{"formula": "orthorhombic Sr₂Pd₃Sn₄", "sg": "Fmmm", "xc": "r2SCAN", "density of states at the Fermi energy [per eV per atom]": 0.49}
{"formula": "orthorhombic Zr₃WN₆", "sg": "Cmc2₁", "xc": "HSE06", "computed lowest direct bandgap [eV]": 2.98, "computed energy gap including spin-orbit interaction [eV]": 2.64, "crystallographic density Dx [g/cm³]": 7.27, "ΔE vs. competing phases [meV/atom]": 20}
{"formula": "Co₂Si(001) contact on MgCN₂(11-20)", "xc": "r2SCAN+rVV10 with HSE06 band edges", "remark": "this method failed a lab check: a barrier's change between two metals on one substrate", "electron injection barrier [eV]": 2.78, "hole injection barrier [eV]": 2.25}
{"formula": "rhombohedral Ga₂Al₃P₂Sb₃", "sg": "R3m", "case": "V_Ga⁰ defect (site 1 of 2), cell size N_atoms = 40", "xc": "r2SCAN+D3(BJ)", "remark": "doubtful: the moment doesn't fit the electron count, so bands are partly filled on this k-mesh", "net μ_spin per cell [μB]": 0.778, "maximum atom-resolved spin moment [μB]": 0.280}
{"formula": "orthorhombic La₂YAu₃", "sg": "Cmmm", "xc": "r2SCAN", "reflectance at a wavelength of 450 nm [%]": 48, "reflectance at a wavelength of 550 nm [%]": 57, "reflectance at a wavelength of 633 nm [%]": 57, "reflectance at a wavelength of 650 nm [%]": 57}
{"formula": "tetragonal Ti₂WRh₃", "sg": "P4/mmm", "xc": "SevenNet-l3i5 (machine-learned potential)", "remark": "without LO-TO splitting", "highest-frequency Γ mode without LO–TO splitting [cm⁻¹]": 252}
{"formula": "orthorhombic CrSn₂TaO₈", "sg": "Immm", "xc": "r2SCAN+rVV10", "E_f [eV per atom]": -2.4}
{"formula": "PrTeCl", "sg": "P4/nmm", "xc": "SevenNet-0 (machine-learned potential)", "E_f [eV per atom]": -1.9}
{"formula": "orthorhombic BaAu₂P₄", "sg": "Fddd", "case": "Si_P defect, at the allowed chemical potentials that minimize its formation energy", "xc": "r2SCAN with HSE06 band edges", "defect formation enthalpy with the Fermi energy at midgap [eV]": 1.10}
{"formula": "monoclinic Ba₂BiSbO₆", "case": "Pb_Bi defect", "xc": "r2SCAN with HSE06 band edges", "zero-phonon line for electron capture in charge state 0 [eV]": 1.89, "relaxation energy for electron capture in charge state 0 [eV]": 0.62, "average phonon energy for electron capture in charge state 0 [meV]": 68, "Huang–Rhys factor (lower bound) for electron capture in the 0 charge state": 9.2, "classical electron capture barrier ΔEb (initial charge 0) [eV]": 0.64, "emission peak energy for radiative electron capture in charge state 0 [eV]": 1.26}
{"formula": "Sr3As2O6", "sg": "P-1", "xc": "r2SCAN", "E_f [eV per atom]": -2.5}
{"formula": "cubic NiP₂", "sg": "Pa-3", "xc": "r2SCAN", "nearest-neighbour spacing d(P–P) [Å]": 2.18, "shortest Ni–P distance [Å]": 2.27}
{"formula": "tetragonal HfTa₂WO₁₀", "sg": "P4mm", "case": "applied [110]–[001] shear of +1.8%", "xc": "PBEsol", "remark": "without LO-TO splitting", "highest-frequency Γ mode without LO–TO splitting [cm⁻¹]": 1016}
{"formula": "Sr4IrGe", "sg": "C2/c", "xc": "r2SCAN", "log-log slope of magnetic moment versus volume": -1.53, "bulk modulus B [GPa]": 26.9}
{"formula": "trigonal ZnS", "sg": "P3m1", "case": "P_S defect, Wyck. 1a, frac. coords. 0 0 0.09, most defect-favoring growth limit", "xc": "r2SCAN with HSE06 band edges", "defect formation energy of the +1 charge state for EF at the valence band edge [eV]": 1.13, "defect formation energy of the 0 charge state for EF at the valence band edge [eV]": 1.22, "defect formation energy of the -1 charge state for EF at the valence band edge [eV]": 2.30}
{"formula": "monoclinic NaLiBe₂F₆", "sg": "C2/c", "xc": "r2SCAN", "energy above the hull (EAH) [meV/atom]": 22, "cohesive energy (E_coh) [eV per atom]": 4.90, "crystallographic density Dx [g/cm³]": 2.46}
{"formula": "CaGd4O7", "sg": "P-1", "xc": "r2SCAN", "crystallographic density Dx [g/cm³]": 7.23, "ΔE vs. competing phases [meV/atom]": 38, "cohesive energy (E_coh) [eV per atom]": 6.77}
{"formula": "TmSCl", "sg": "Pmmn", "xc": "r2SCAN+rVV10 shifted to the HSE06 gap", "na(589 nm)": 2.15, "refractive index n along [010] at λ = 589 nm": 2.26, "refractive index at 589 nm for light polarized along c": 2.05}
{"formula": "(Ga₀.₉₃₇₅As₀.₀₆₂₅)₂O₃", "sg": "C2/m", "case": "configurationally random alloy", "xc": "r2SCAN", "E_f [eV per atom]": -2.0}
{"formula": "Cs2B12Br12", "sg": "R-3", "xc": "r2SCAN+rVV10", "remark": "without LO-TO splitting", "highest-frequency Γ mode without LO–TO splitting [cm⁻¹]": 986}
{"formula": "cubic Zn₃BeTe₄", "sg": "P-43m", "case": "Al_Be defect, at the allowed chemical potentials that minimize its formation energy", "xc": "r2SCAN+rVV10 with HSE06 band edges", "defect formation energy of the +1 charge state for EF at the valence band edge [eV]": -0.90, "defect formation energy of the 0 charge state for EF at the valence band edge [eV]": 1.56, "defect formation energy of the -1 charge state for EF at the valence band edge [eV]": 3.65}
{"formula": "tetragonal AgCuCdSiS₄", "sg": "I-4", "case": "negative charge carriers (e⁻)", "xc": "HSE06+SOC", "maximum PF/τ at room temperature [×10¹⁰ W/(m K² s)]": 1.9, "maximum PF/τ at 600 K [×10¹⁰ W/(m K² s)]": 5.3, "maximum PF/τ at 900 K [×10¹⁰ W/(m K² s)]": 9.4}
{"formula": "triclinic FeOF₃", "sg": "P-1", "xc": "r2SCAN+U+rVV10", "mean vibrational wavenumber of the Fe sublattice [cm⁻¹]": 268, "mean vibrational wavenumber of the O sublattice [cm⁻¹]": 341, "mean vibrational wavenumber of the F sublattice [cm⁻¹]": 307}
{"formula": "cubic W₃Ni₃C", "sg": "Fd-3m", "xc": "r2SCAN", "G-modulus [GPa]": 145, "Young's modulus E [GPa]": 375, "Poisson coefficient": 0.30, "crystallographic density Dx [g/cm³]": 14.7, "bulk modulus B [GPa]": 308, "universal elastic anisotropy (AU)": 0.01}